First-principles data

With r2SCAN, we obtain for the (111) surface plane of Ba3SrMg2Ir2O12 (Pn-3m, #224) a surface energy of 1.25 J/m².
Calculations on Pd2Ge (P4/nmm, #129) ((001)-plane biaxial strain: +2.4%, cell clamped out of plane) with SG4 yield a theoretical band gap of 0.00 eV.
Calculations on TiBr4 (Pa-3) with BEEF-vdW yield a lattice constant a of 11.857 Å. In experiments on it, a = 11.27 Å (D1_1 (SnI4 type), diffraction).
Calculations on C8H24FeN2Se10Sn4 (I-4, #82) with r2SCAN+rVV10 yield a theoretical band gap of 0.66 eV.
Calculations on the (210) surface of PtAsP (P213) (ending in As over half a plane of Pt and P, from the bulk band edges) with HSE06 yield a surface ionization energy of 5.35 eV.
Calculations on Rb2LiVSe4 (Fddd, #70) with HSE06 yield a theoretical least direct gap of 2.07 eV and a theoretical band gap with spin-orbit coupling of 2.06 eV.
With r2SCAN, we obtain for Zr3Ti2NbN6 (C2/m, #12) an energy of formation of -1.76 eV per atom.
Calculations on Tl2PuBr6 (P-31m, #162) with r2SCAN+rVV10 yield a hole mass (in the ab plane) of 0.64 m_e and a hole mass (along c) of 2.0 m_e.